Computed values

Experiment gives Cr5O12 (Pbcn) a formation enthalpy of -2888.9 kJ/mol, or -1.7613 eV/atom (298 K). We ran r2SCAN+U on Cr5O12 (space group Pbcn) and found that its ΔEf is -1.82 eV atom⁻¹. We ran r2SCAN+D3(BJ) on W3Se3S2Te (space group Cm) and found that its ΔEf is -0.63 eV atom⁻¹. When KPmIn2I6 (space group R3) is calculated with r2SCAN+rVV10, the ΔEf is -1.15 eV atom⁻¹. We ran r2SCAN+rVV10 on Tl2RaO2 (space group R-3m) and found that its ΔEf is -1.44 eV atom⁻¹. We ran HSE06 hybrid DFT on YRh2GeAs (space group I4mm) and found that its ΔEf is -1.11 eV atom⁻¹. We ran r2SCAN meta-GGA on Ba2OsO6 (space group C2/m) and found that its ΔEf is -2.08 eV atom⁻¹. When Ti10Zn8GaGe (space group I4/mmm) is calculated with DFT (PBEsol), the ΔEf is -0.28 eV atom⁻¹. We ran r2SCAN meta-GGA on Y2MgCo2 (space group Cmmm) and found that its ΔEf is -0.12 eV atom⁻¹. We ran HSE06 hybrid DFT on CdZrN2 (space group R-3m) (remark: doubtful: it includes the strain energy of another functional's geometry) and found that its ΔEf is -0.78 eV atom⁻¹. We ran DFT-LDA on Mg2NiO4 (space group Cmmm) and found that its ΔEf is -2.38 eV atom⁻¹. We ran r2SCAN+rVV10 on phosphorus trifluoride (space group P213) and found that its ΔEf is -2.50 eV atom⁻¹. We ran HSE06 hybrid DFT on Li2Sr(O2)2 (space group C2/m) and found that its ΔEf is -1.58 eV atom⁻¹. We ran r2SCAN+U on MnAlW2O8 (space group Pc) and found that its ΔEf is -2.40 eV atom⁻¹. When BeHg3STe3 (space group Pmm2) is calculated with LAK (remark: doubtful: it includes the strain energy of another functional's geometry), the ΔEf is -0.06 eV atom⁻¹. We ran PET-OMat-S (machine-learned potential) on MgBe4CdTe6 (space group P3) and found that its ΔEf is -0.41 eV atom⁻¹. When Ga6As5Sb (space group Pmm2) is calculated with r2SCAN meta-GGA, the ΔEf is -0.40 eV atom⁻¹. When Hf2Ni3Cu3 (space group R32) is calculated with SCAN+rVV10 (remark: doubtful: it includes the strain energy of another functional's geometry), the ΔEf is -0.35 eV atom⁻¹. We ran PET-MAD-S 1.6+D3(BJ) (machine-learned potential) on ScB4P5 (space group I-4) and found that its ΔEf is -0.29 eV atom⁻¹. When Cs3TeO4Cl (space group P-43m) is calculated with DFT (PBEsol), the ΔEf is -1.55 eV atom⁻¹. We ran r2SCAN meta-GGA on MoPt5 (space group Cmmm) and found that its ΔEf is -0.21 eV atom⁻¹. We ran r2SCAN meta-GGA on HoBi2O4Br (space group P4/mmm) and found that its ΔEf is -2.20 eV atom⁻¹. When InAl3Sb3As (space group P3m1) is calculated with DFT (PBEsol), the ΔEf is -0.13 eV atom⁻¹. When KAlTe2 (space group I4/mcm) is calculated with HSE06 hybrid DFT, the ΔEf is -0.93 eV atom⁻¹. We ran r2SCAN+rVV10 on Fe7Ir (space group I4/mmm) (remark: doubtful: it includes the strain energy of another functional's geometry) and found that its ΔEf is -0.09 eV atom⁻¹. When WSi5C6 (space group C222) is calculated with PET-OMat-S (machine-learned potential), the ΔEf is 0.05 eV atom⁻¹. When rocksaline MgWN2 is calculated with MS2, the ΔEf is -0.99 eV atom⁻¹. When MgCdZnSeS2 (space group C2) is calculated with r2SCAN meta-GGA (remark: doubtful: it includes the strain energy of another functional's geometry), the ΔEf is -1.10 eV atom⁻¹. We ran DFT (PBEsol) on LiHfPtAl (space group F-43m) and found that its ΔEf is -0.88 eV atom⁻¹. We ran r2SCAN meta-GGA on KMoO3F (space group P21/m) and found that its ΔEf is -2.42 eV atom⁻¹. When Mn3Co4 (space group I4/mmm) is calculated with MACE-MPA-0 (machine-learned potential), the ΔEf is 0.01 eV atom⁻¹. When Mg2VPt3Sb3 (space group Cc) is calculated with r2SCAN meta-GGA, the ΔEf is -0.70 eV atom⁻¹. When PtS2O8 (space group C2/m) is calculated with rVV10, the ΔEf is -1.01 eV atom⁻¹.